DFT-r2SCAN predicts that manganese palladium nitride (Mn2PdN) [No. 166] has a bulk modulus of 141 GPa.
r²SCAN+U+rVV10 gives the (001) surface plane of manganese titanium fluoride (Mn2Ti2F15) [No. 4] a surface energy of 0.10 J/m2.
DFT-r2SCAN predicts that Ni2RhZn4 [I4/mmm] has an absorption of a small sphere in water (400 to 700 nm) of 24 μm²/μm³ and an absorption of a small sphere in water (700 to 1350 nm) of 4.3 μm²/μm³.
DFT-r2SCAN gives lanthanum copper manganese sulfide (La4Cu6MnS10) [No. 2] a net moment of 0.24 μB/atom.
r²SCAN shifted to the HSE06 gap predicts that calcium tantalum oxide (Ca4Ta2O9) [No. 165] has an onset of direct absorption at 1 per μm of 6.35 eV, a computed onset above band gap of 0.07 eV, an onset of direct absorption at 10 per μm of 6.54 eV, a direct absorption at 589 nm of 0.00 per μm and an efficiency of an ideal solar cell 0.5 μm thick by direct absorption of 0.0 %.
r²SCAN+U gives rhodium titanium chloride (RhTiCl6) [No. 5] a computed least direct gap of 1.54 eV.
r²SCAN+rVV10 predicts that rubidium uranium sulfide (Rb2U2S5) [No. 64] has a net moment of 0.00 μB/atom.
r²SCAN+rVV10 gives P-4m2 InGaP2(100) [zincblende (110)] on P-3m1 HfS2(0001) a work of separation of 0.24 J/m², a shortest distance across of 3.16 Å and an interface dipole of -0.25 eV.
DFT-PBEsol predicts that Hf2Ta2CN3 [No. 156] has a lowest optical phonon at the zone centre (negative if imaginary) of 84.14 cm⁻¹, a resistivity from phonons at 300 K (in the basal plane) of 94.60 μΩ cm, a resistivity from phonons at 300 K (along c) of 19.71 μΩ cm, an electron-phonon coupling constant λ of 0.619 and an electrons' mean free path at 300 K of 3.734 nm.
HSE06+SOC predicts that electron carriers in E-phase TiNiSi has a Seebeck coefficient at 600 K (doping 1e+18 per cm³) of -17 μV/K, a Seebeck coefficient at 600 K (doping 1e+19 per cm³) of -18 μV/K, a Seebeck coefficient at 600 K (doping 1e+20 per cm³) of -27 μV/K and a Seebeck coefficient at 600 K (doping 1e+21 per cm³) of -49 μV/K.
DFT-r2SCAN predicts that Co3Rh3Al2 intermetallic [No. 123] has an energy of formation of -0.57 eV/atom.
DFT-r2SCAN gives TiRhPtGa intermetallic [No. 119] an elastic constant (C11) of 281 GPa, an elastic constant (C12) of 199 GPa, an elastic constant (C13) of 163 GPa, an elastic constant (C33) of 336 GPa, an elastic constant (C44) of 80.2 GPa and an elastic constant (C66) of 171 GPa.
DFT-HSE06 gives silver copper palladium oxide (AgCuPdO4) [No. 74] a computed band gap of 0.00 eV.
DFT-HSE06 predicts that silicon at the aluminum position in double perovskite strontium aluminum niobate (remark: further charges may be stable) has a transition level above valence band (+1/0) of 4.11 eV and a transition level below conduction band (+1/0) of 0.41 eV.
r²SCAN+rVV10 gives ZnGa4Sb4Te [No. 160] a bulk modulus of 55 GPa.
DFT-r2SCAN gives MgMnAs [P4/nmm] a quadrupole coupling size (Mn) of 15.0 MHz, a highest NQR line (Mn) of 4.47 MHz, a field gradient Vzz (As) of 4.61 ×10²¹ V/m², a field gradient's asymmetry (As) of 0.13, a quadrupole coupling size (As) of 34.7 MHz and a highest NQR line (As) of 17.4 MHz.
DFT-HSE06 gives rubidium copper oxide (RbCuO) [No. 139] (temperature: 300) a lattice thermal conductivity along c at 300 K by the Boltzmann equation in HSE06 of 1.48 W/(m K).
DFT-r2SCAN gives barium palladium germanide (Ba3Pd7Ge4) [No. 12] a mean Bader basin volume (Ba) of 25.9 Å³, a mean Bader basin volume (Pd) of 21.4 Å³ and a mean Bader basin volume (Ge) of 20.2 Å³.
r²SCAN+rVV10 gives CeGdH2Br4 [No. 187] a magnetisation of 0.37 T.
r²SCAN+U predicts that V2P2O7 [No. 12] has a Neel temperature of 23 K, a mean field temperature of 116 K, a Curie Weiss temperature of -115 K, a magnon bandwidth of 14 meV, a fastest magnon speed of 5.0 km/s and a slowest magnon speed of 1.5 km/s.
r²SCAN+rVV10 predicts that KC2O4N5·2H2O [No. 1] has an electrons per atom (filled shells, K 3p) of 6.0, a band centre from the valence band top (filled shells, K 3p) of -10.08 eV, an electrons per atom (filled shells, C 2p) of 2.1, a band centre from the valence band top (filled shells, C 2p) of -4.80 eV, an electrons per atom (filled shells, O 2p) of 4.6 and a band centre from the valence band top (filled shells, O 2p) of -2.62 eV.
DFT-r2SCAN gives NaSrCmWO6 [No. 216] a sizes of spin moments (with spin-orbit coupling, Cm) of 6.61 μB.
HSE06+SOC gives hole carriers in copper mercury indium telluride (CuHgInTe3) [No. 8] a Seebeck coefficient at 900 K (doping 1e+18 per cm³) of -69 μV/K, a Seebeck coefficient at 900 K (doping 1e+19 per cm³) of 327 μV/K, a Seebeck coefficient at 900 K (doping 1e+20 per cm³) of 209 μV/K and a Seebeck coefficient at 900 K (doping 1e+21 per cm³) of 83 μV/K.
DFT-HSE06 predicts that tantalum titanium silicide (TaTiSi) [No. 127] has a computed band gap of 0.00 eV.